| crystal | space group | functional | result |
|---|---|---|---|
| NbO12Y6 | R-3 | DFT (r2SCAN) | energy above hull (E_hull) 25 meV per atom; cohesive energy 7.05 eV atom⁻¹; theoretical density 5.28 g/cc |
| Co3Cr3Mn2O16 | Cm | r2SCAN+U | energy above hull (E_hull) 175 meV per atom; theoretical density 4.83 g/cc |